Compound	Symmetry	Theory	Conventional cell volume (hexagonal axes) [Å³]	Number of atoms in the cell
Sc4NiCu2Ga	R-3m	r²SCAN+rVV10	404.5	24